Li₂CoCl₄ [Fd-3m] by r2SCAN+U -> volume of the conventional unit cell 1107 Å³, number of atoms in the cell 56
SiSn [Pm] by PET-OMAD-S (machine-learned potential) -> volume of the conventional unit cell 213.7 Å³, number of formula units Z 4, volume per atom 26.71 Å³
Li₂Pt [P6/mmm] by PBEsol -> volume of the conventional unit cell 39.35 Å³, number of atoms in the cell 3
Cs2AgBiF6 [Fm-3m] by r2SCAN -> volume of the conventional unit cell 819.6 Å³, number of atoms in the cell 40